WSTe (space group #160) was studied in rev-vdW-DF2, where its volume of the unit cell (hexagonal axes, 9 atoms) equals 194.5 Å³.

CeScBr6 (space group P-31m) was studied in r²SCAN+rVV10, where its volume of the conventional unit cell equals 278.6 Å³ and its number of atoms in the cell equals 8.

Within r²SCAN+rVV10, Hg4Se3S (space group #31) is found to have a unit cell volume of 450.1 Å³ and a number of formula units Z of 2.

Sr2HfSnS6 (space group #99) was studied in SevenNet-0 (machine-learned potential), where its unit cell volume equals 270.5 Å³ and its number of atoms in the cell equals 10.

GaAlO3 (space group #161) was studied in DFT-PBE, where its unit cell volume (hexagonal axes) equals 285.5 Å³ and its number of formula units Z equals 6.

SrGaAlS4 (space group #125) was studied in PET-OMat-S (machine-learned potential), where its unit cell volume equals 340.3 Å³, its number of formula units Z equals 2 and its volume per atom equals 24.31 Å³.

MgRuGa (space group Pmmm) was studied in SOGGA, where its conventional cell volume equals 53.49 Å³ and its number of atoms in the cell equals 3.

AlPSnS (space group #156) was studied in PET-OMAD-S+D3(BJ) (machine-learned potential), where its conventional cell volume equals 89.29 Å³ and its number of atoms in the cell equals 4.

In2Ga2Al3P7 (space group R3m) was studied in DFT-r2SCAN, where its unit cell volume (hexagonal axes) equals 919.7 Å³ and its number of formula units Z equals 3.

Within SG4, Pd2Mg3 (space group #164) is found to have a unit-cell volume (Z = 1) of 92.50 Å³ and a volume per atom of 18.50 Å³.

Within r²SCAN+rVV10, SrAgP (space group P-6m2) is found to have a unit cell volume (Z = 1) of 69.75 Å³.

KAuCl2 (space group #194) was studied in DFT-PBEsol, where its cell volume (8 atoms) equals 299.6 Å³.

TiRe3N6 (space group #193) was studied in DFT-r2SCAN, where its unit cell volume (20 atoms) equals 214.0 Å³.

Within DFT (LDA), chalcopyrite AgGaSe2 is found to have a cell volume V (16 atoms) of 377.7 Å³.

Within DFT-r2SCAN, 3C-AlN is found to have a unit cell volume of 83.44 Å³ and a number of atoms in the cell of 8.

Within r²SCAN+D3(BJ), CaS2O6 (space group #146) is found to have a unit cell volume (hexagonal axes) of 452.5 Å³, a number of formula units Z of 3 and a volume per atom of 16.76 Å³.

Within DFT-r2SCAN, Ag2ZrGa (space group #225) is found to have a unit cell volume (Z = 4) of 285.9 Å³.

Within r²SCAN+U, ZnFeRhO4 (space group #74) is found to have a cell volume V of 304.1 Å³ and a number of atoms in the cell of 28.

Ag2CuSbS4 (space group #121) was studied in DFT-r2SCAN, where its volume of the unit cell equals 358.0 Å³ and its number of formula units Z equals 2.

Ge3Sn2SiN8 (space group #166) was studied in DFT-PBEsol, where its volume of the conventional unit cell (hexagonal axes) equals 455.8 Å³, its number of formula units Z equals 3 and its volume per atom equals 10.85 Å³.

Within r²SCAN+U, CuCdZnF6 (space group #15) is found to have a unit-cell volume of 454.3 Å³, a number of atoms in the cell of 36 and a volume per atom of 12.62 Å³.

La3S4 (space group #220) was studied in DFT-PBE, where its conventional cell volume (28 atoms) equals 668.6 Å³.

ZrTaSiGe (space group Pmmm) was studied in PET-OMAD-S (machine-learned potential), where its conventional cell volume equals 68.15 Å³, its number of formula units Z equals 1 and its volume per atom equals 17.04 Å³.

CsRbS (space group #189) was studied in r²SCAN+rVV10, where its volume of the unit cell (9 atoms) equals 326.0 Å³ and its volume per atom equals 36.22 Å³.

Within DFT-PBEsol, Sc4RuAg3 (space group #123) is found to have a volume of the unit cell (8 atoms) of 147.4 Å³ and a volume per atom of 18.43 Å³.

Sn4S3Se (space group Pmmm) was studied in DFT-PBEsol, where its volume of the unit cell equals 193.9 Å³ and its number of atoms in the cell equals 8.

Within PET-OMat-S (machine-learned potential), PtPdSi4 (space group #166) is found to have a unit cell volume (hexagonal axes, 18 atoms) of 279.2 Å³.

Within DFT (LDA), RbLaO2 (space group R-3m) is found to have a conventional cell volume (hexagonal axes) of 224.0 Å³ and a number of formula units Z of 3.

Within DFT-PBE, CuAu-type InGaP2 is found to have a conventional cell volume of 95.03 Å³, a number of formula units Z of 1 and a volume per atom of 23.76 Å³.

KGaGeO4 (space group #82) was studied in PBEsol+D3(BJ), where its volume of the unit cell equals 213.1 Å³, its number of atoms in the cell equals 14 and its volume per atom equals 15.22 Å³.

Tl2MnSnTe4 (space group #121) was studied in MACE-MPA-0 (machine-learned potential), where its unit cell volume (Z = 2) equals 549.0 Å³.

Cs2TiVF6 (space group #164) was studied in r²SCAN+U, where its conventional cell volume (10 atoms) equals 190.2 Å³.